DFT results

HSE06 hybrid DFT predicts that the point defect Cr$_\text{Hf}$ in O$_{66.67}$Hf$_{33.33}$ glass (mean over sites) (remark: this method failed its lab check; a learned potential made the glass; only 1 of 6 sites gave a value) has an effective on-site correlation energy U at charge +1 of 1.25 eV.
HSE06 hybrid DFT gives the point defect C$_\text{i}$ in O$_{62.5}$Al$_{25}$Hf$_{12.5}$ glass (mean over sites) (remark: this method failed its lab check; a learned potential made the glass) an effective on-site correlation energy U at charge +3 of -1.61 eV, an effective on-site correlation energy U at charge +2 of 2.07 eV, an effective on-site correlation energy U at charge +1 of -0.18 eV, an effective on-site correlation energy U at charge 0 of 0.13 eV, an effective on-site correlation energy U at charge -1 of 0.03 eV and an effective on-site correlation energy U at charge -2 of 0.95 eV.
HSE06 hybrid DFT gives the point defect H$_\text{i}$ in O$_{66.67}$Ge$_{33.33}$ glass (mean over sites) (remark: this method failed its lab check; a learned potential made the glass) an effective on-site correlation energy U at charge 0 of -0.47 eV.
HSE06 hybrid DFT predicts that the point defect Ag$_\text{i}$ in O$_{66.67}$Zr$_{33.33}$ glass (mean over sites) (remark: this method failed its lab check; a learned potential made the glass) has an effective on-site correlation energy U at charge +1 of 3.34 eV and an effective on-site correlation energy U at charge 0 of -0.37 eV.
HSE06 hybrid DFT predicts that the point defect Se$_\text{Ta}$ in O$_{71.43}$Ta$_{28.57}$ glass (mean over sites) (remark: this method failed its lab check; a learned potential made the glass) has an effective on-site correlation energy U at charge 0 of -1.50 eV.